[DFT-r2SCAN] TaFe4Pd [F-43m]: cell volume = 314.1 Å³, number of atoms in the cell = 24
[PET-MAD-S 1.6 (machine-learned potential)] C15 TaV2 [Fd-3m]: cell volume (Z = 8) = 357.9 Å³
[DFT-PBEsol] LuNbO4 [C2/m]: cell volume = 351.5 Å³, number of atoms in the cell = 24
[PET-OMat-S (machine-learned potential)] Al4NSb3 [Cmmm]: cell volume = 310.7 Å³, number of atoms in the cell = 16, volume per atom = 19.42 Å³
[r²SCAN+rVV10] LiSr2CuSb2 [P-6m2]: cell volume (Z = 1) = 159.2 Å³
[DFT-r2SCAN] Ni₅Pt [#10]: cell volume = 68.66 Å³, number of atoms in the cell = 6
[DFT-PBEsol] B₄Cr₃ [#71]: cell volume = 109.1 Å³, number of formula units Z = 2
[DFT-r2SCAN] BaSrSn2O4 [Pmm2]: cell volume = 182.3 Å³, number of formula units Z = 1, volume per atom = 22.78 Å³
[DFT-r2SCAN] ZrV2GaN [Cmcm]: cell volume = 268.7 Å³, number of formula units Z = 4, volume per atom = 13.43 Å³
[DFT (LDA)] Ba₂CoMn₂NiP₄ [#21]: cell volume (20 atoms) = 341.3 Å³
[MACE-MPA-0 (machine-learned potential)] MnPd₂Pt₉ [#123]: cell volume (Z = 1) = 185.0 Å³
[MACE-MPA-0 (a learned potential that was trained on PBE), at its own relaxed structure and not DFT's] YB₄ (yttrium tetraboride) [#127]: cell volume (Z = 4) = 204.2 Å³
[MACE-MPA-0 (machine-learned potential)] GeOSc [#129]: cell volume = 95.55 Å³, number of atoms in the cell = 6
[r²SCAN+rVV10] AsAuO₅Zr [#15]: cell volume = 467.8 Å³, number of formula units Z = 4
[SevenNet-l3i5 (machine-learned potential)] GaRuZn [#47]: cell volume = 52.94 Å³, number of atoms in the cell = 3
[DFT-r2SCAN] In2BiAs [I-42d]: cell volume (16 atoms) = 530.1 Å³
[DFT-r2SCAN] In₂S₈Zn₅ [#119]: cell volume (30 atoms) = 648.1 Å³, volume per atom = 21.60 Å³
[DFT-r2SCAN] AlCTiW [#164]: cell volume = 107.6 Å³, number of atoms in the cell = 8
[DFT (LDA)] ordered ZnS₀.₅Se₀.₅ [#115]: cell volume = 80.53 Å³, number of atoms in the cell = 4
[DFT-r2SCAN] KNa₂S₂SbSe₂ [#42]: cell volume (32 atoms) = 872.0 Å³
[DFT-r2SCAN] C₂W₃ [#167]: cell volume (hexagonal axes) = 351.0 Å³, number of formula units Z = 6
[DFT-r2SCAN] eitelite C₂MgNa₂O₆: cell volume (hexagonal axes) = 341.9 Å³, number of atoms in the cell = 33, volume per atom = 10.36 Å³
[AM05] ZnTe (zinc telluride) [#181]: cell volume = 151.9 Å³, number of formula units Z = 3, volume per atom = 25.32 Å³
[DFT-r2SCAN] InGa3Al2Sb6 [Pmm2]: cell volume (12 atoms) = 360.6 Å³